Simulation summary

r2SCAN+rVV10 gives AgTe2 [Pa-3, #205] a states at Fermi level with spin-orbit coupling of 0.61 per eV per atom.

r2SCAN gives Ca2InPt2Sn3 [Cm, #8] a states at Fermi level with spin-orbit coupling of 0.31 per eV per atom.

r2SCAN+U gives double perovskite CuO6OsSr2 a states at Fermi level with spin-orbit coupling of 0.46 per eV per atom.

r2SCAN+rVV10 gives SrSnSb [Cmcm] a states at Fermi level with spin-orbit coupling of 0.60 per eV per atom.

r2SCAN gives InPt6Sc12 [Im-3, #204] a states at Fermi level with spin-orbit coupling of 0.67 per eV per atom.

r2SCAN gives Ba2In2Sn5 [P4/mmm] a states at Fermi level with spin-orbit coupling of 0.52 per eV per atom.

r2SCAN+rVV10 gives Cs2Pa2Se6U [C2/m, #12] a states at Fermi level with spin-orbit coupling of 0.36 per eV per atom.

r2SCAN predicts that Pt2RhTa [Amm2, #38] has a states at Fermi level with spin-orbit coupling of 0.28 per eV per atom and a cohesive energy with spin-orbit coupling of 6.49 eV/atom.

r2SCAN gives C3Sb3Ta4Ti2 [C2/c, #15] a states at Fermi level with spin-orbit coupling of 0.27 per eV per atom.

r2SCAN predicts that Sr2CaAu4Al3 [P-4m2] has a states at Fermi level with spin-orbit coupling of 0.52 per eV per atom.

r2SCAN gives Pd2Bi [Cmc21] a states at Fermi level with spin-orbit coupling of 0.26 per eV per atom.

r2SCAN predicts that Al2AuPt2 [P4/mbm, #127] has a states at Fermi level with spin-orbit coupling of 0.19 per eV per atom.

r2SCAN predicts that AuPdY2 [Amm2, #38] has a states at Fermi level with spin-orbit coupling of 0.56 per eV per atom.

r2SCAN predicts that MgIr4B4 [P42/nmc] has a states at Fermi level with spin-orbit coupling of 0.31 per eV per atom and a cohesive energy with spin-orbit coupling of 6.06 eV/atom.

r2SCAN predicts that BaIn12Ir4 [Im-3m, #229] has a states at Fermi level with spin-orbit coupling of 0.50 per eV per atom.

r2SCAN predicts that Au2BaInSn [I-4m2, #119] has a states at Fermi level with spin-orbit coupling of 0.44 per eV per atom.